According to r²SCAN+rVV10, BaNi in P63/mmc (on the lattice of BaPt) has a maximum spin magnetic moment on a single atom of 0.000 μ_B.
According to r²SCAN+rVV10, FeSnF₆ in #148 has a maximum spin magnetic moment on a single atom of 3.622 μ_B.
According to optB88-vdW+U, SrB₂MnO₆ in #148 has a maximum spin magnetic moment on a single atom of 3.098 μ_B.
At the hybrid DFT (HSE06) level, Hf₂ZrMoSe₈ in #12 (remark: doubtful: a missing or small moment may come from starting with too little spin, or none) shows a maximum spin magnetic moment on a single atom of 0.000 μ_B.
At the DFT-LDA level, C₁₀H₂CuF₁₂O₄ in #2 shows a maximum spin magnetic moment on a single atom of 0.532 μ_B.
According to r²SCAN+rVV10, C₁₄H₁₂CoN₂O₁₀ in #2 has a maximum spin magnetic moment on a single atom of 2.671 μ_B.
According to HISS, Na₂CoS₂ in #72 has a maximum spin magnetic moment on a single atom of 2.509 μ_B.
According to rMGGAC, CsKMoOF₅ in #44 has a maximum spin magnetic moment on a single atom of 0.909 μ_B.
At the WC level, Zr₂Ti₂CrN₅ in #8 (up-up-down spin configuration) shows a maximum spin magnetic moment on a single atom of 2.030 μ_B.
At the WC level, Co₂CrGaO₆ in #146 (+1.6% equibiaxial strain in (0001), other strain components zero) shows a maximum spin magnetic moment on a single atom of 2.477 μ_B.
At the BEEF-vdW level, MoI₃ in #12 shows a maximum spin magnetic moment on a single atom of 2.425 μ_B.
At the SOGGA11 level, CaMo2O4 in I41/amd (+2.4% uniaxial strain along [100]) shows a maximum spin magnetic moment on a single atom of 1.243 μ_B, a strain energy E_s of 5.563 meV/atom and a uniaxial stress (+ tensile, − compressive) of 7.006 GPa.
According to DFT-LDA, K₂MnGeF₆ in #148 (↑↑ spin arrangement) has a maximum spin magnetic moment on a single atom of 4.086 μ_B.
At the DFT (PBEsol) level, KCdCrBr6 in P312 (-0.5% biaxial strain in the (0001) plane) shows a maximum spin magnetic moment on a single atom of 2.876 μ_B, a strain energy E_s of 0.197 meV/atom and a mean in-plane normal stress in the tension-positive convention of -0.182 GPa.
According to mBEEF, Fe2BiSbO8 in Immm has a maximum spin magnetic moment on a single atom of 1.592 μ_B.
At the HISS level, the (100) surface of MnAuO3 in P21/m (13.3 Å film) (remark: not the ground state) shows a maximum spin magnetic moment on a single atom of 3.485 μ_B.